| Compound | Theory | Remark | LO phonon frequency at Γ [cm-1] |
|---|---|---|---|
| matlockite-type BiOBr | PBEsol | the highest of several in any direction | 508 |